Simulation summary

At the r2SCAN+rVV10 level, amorphous Zn54Ge30Sn16 oxide (remark: a learned potential made the glass; this method failed its lab check; its conductivities tend to be low) shows an Allen–Feldman thermal conductivity κAF at T = 100 K of 0.432 W m-1 K-1, an Allen–Feldman thermal conductivity κAF at T = 150 K of 0.556 W m-1 K-1, an Allen–Feldman thermal conductivity κAF at T = 200 K of 0.637 W m-1 K-1, an Allen–Feldman thermal conductivity κAF at T = 250 K of 0.692 W m-1 K-1, an Allen–Feldman thermal conductivity κAF at T = 400 K of 0.777 W m-1 K-1 and an Allen–Feldman thermal conductivity κAF at T = 500 K of 0.804 W m-1 K-1.
At the r2SCAN+rVV10 level, amorphous Si73Y11Al10Mg6 oxynitride with 20% N (remark: a learned potential made the glass; this method failed its lab check; its conductivities tend to be low) shows an Allen–Feldman thermal conductivity κAF at T = 600 K of 1.20 W m-1 K-1.
At the r2SCAN+rVV10 level, amorphous indium-antimony-selenium (15 at.% In, 5 at.% Sb and 80 at.% Se) (remark: a learned potential made the glass; this method failed its lab check; its conductivities tend to be low) shows an Allen–Feldman thermal conductivity κAF at T = 100 K of 0.141 W m-1 K-1, an Allen–Feldman thermal conductivity κAF at T = 150 K of 0.149 W m-1 K-1, an Allen–Feldman thermal conductivity κAF at T = 200 K of 0.152 W m-1 K-1, an Allen–Feldman thermal conductivity κAF at T = 250 K of 0.153 W m-1 K-1, an Allen–Feldman thermal conductivity κAF at T = 400 K of 0.155 W m-1 K-1 and an Allen–Feldman thermal conductivity κAF at T = 500 K of 0.155 W m-1 K-1.
At the r2SCAN+rVV10 level, amorphous Si25.9Li8Y4.2O62 (remark: a learned potential made the glass; this method failed its lab check; its conductivities tend to be low) shows an Allen–Feldman thermal conductivity κAF at T = 100 K of 0.435 W m-1 K-1, an Allen–Feldman thermal conductivity κAF at T = 150 K of 0.601 W m-1 K-1, an Allen–Feldman thermal conductivity κAF at T = 200 K of 0.717 W m-1 K-1, an Allen–Feldman thermal conductivity κAF at T = 250 K of 0.801 W m-1 K-1, an Allen–Feldman thermal conductivity κAF at T = 400 K of 0.952 W m-1 K-1 and an Allen–Feldman thermal conductivity κAF at T = 500 K of 1.01 W m-1 K-1.